Within r²SCAN+rVV10 with HSE06 band edges, AgInO₂(01-12) on top of BP(110) is found to have a valence offset (film less substrate) of -0.91 eV and a conduction offset (film less substrate) of -1.24 eV.

Measurements on TiTe2 (P-3m1) find a formation enthalpy of -50.9 kcal/mol. Within r²SCAN+rVV10, TiTe2 (space group R-3m) is found to have a formation energy of -0.79 eV/atom.

Pmmn Ag3Sn(100) on P63mc AlN(10-10) was studied in r²SCAN+rVV10 (remark: this method failed a lab check: work of separation), where its work of separation equals 1.58 J/m².

NaLiSe (space group P4/nmm) was studied in DFT-LDA, where its shear modulus (Hill average) equals 22.37 GPa, its Young's modulus (Hill average) equals 55.45 GPa, its elastic constant C11 equals 73.71 GPa, its elastic constant C12 equals 9.09 GPa and its elastic constant C13 equals 22.98 GPa.

The Ba vacancy in orthorhombic barium titanium oxide Ba₄Ti₃O₁₀ (space group Fmm2) (direct coordinates 0 0.2 0.0, Wyckoff symbol 8c) was studied in hybrid DFT (HSE06), where its transition level above valence band (0/-2) equals 0.82 eV and its transition level below conduction band (0/-2) equals 3.02 eV.

tetragonal Co-Ti-Al compound Co₂Ti₃Al₃ (space group P4/mmm) was studied in PET-OMat-S (machine-learned potential), where its bulk modulus equals 126 GPa.

BaMn2Sb2 (space group I4/mmm) was studied in r²SCAN+rVV10, where its rms displacement along one axis at 298 K (Ba) equals 0.123 Å, its rms displacement along one axis at 298 K (Mn) equals 0.110 Å and its rms displacement along one axis at 298 K (Sb) equals 0.104 Å.

USb2O6 (space group C2/m) was studied in r²SCAN+rVV10, where its theoretical band gap equals 1.42 eV.

Within DFT (r2SCAN), orthorhombic cobalt nickel germanide CoNi₂Ge₂ (space group Pmn2₁) is found to have a largest atomic moment of 1.38 μB, a magnetisation of 0.00 T, a size of the spin polarisation at Fermi level of 0.00 % and a lead of parallel spins over the best other order of -36 meV per magnetic atom.

Within rev-vdW-DF2, Sn2PtS3Se3 (space group P3m1) (at 4.5 GPa) is found to have a theoretical band gap of 0.00 eV.

Experiment gives SnBr2I2 (phase not stated) at ambient pressure a density of 3.631 g/cm³ (288 K). Within r²SCAN+D3(BJ), monoclinic SnBr₂I₂ (space group C2/c) (at p = 1 GPa) is found to have a lattice constant a of 13.04 Å, a lattice constant b of 5.771 Å, a lattice constant c of 11.09 Å, a density of 4.726 g/cm³, a mean distance to the nearest neighbour of 2.548 Å and a shortest distance from Sn to its first shell of neighbours of 2.473 Å.

NaRuOBr4 (space group C2/m) was studied in r²SCAN+rVV10, where its formation energy equals -0.85 eV/atom.

Within r²SCANh, chalcopyrite AgInS2 (space group I-42d) is found to have a net magnetic moment of 0.00 μB/atom.

amorphous magnesium aluminum silicon oxide (Mg₀.₅₂Al₀.₃₄Si₀.₁₄O₁.₃₁) was studied in DFT (r2SCAN) (remark: a learned potential made the glass), where its formation energy equals -2.955 eV/atom.

Within DFT (r2SCAN), tetragonal ZnNi(CN)₄ (zinc tetracyanonickelate) (space group P4₂/mcm) is found to have a static dielectric constant of 3.5.

tetragonal Mg-Ga-Bi compound Mg₂GaBi (space group P4/mmm) was studied in DFT (r2SCAN), where its mean Bader basin volume (Mg) equals 8.2 Å³, its mean Bader basin volume (Ga) equals 31.9 Å³ and its mean Bader basin volume (Bi) equals 43.5 Å³.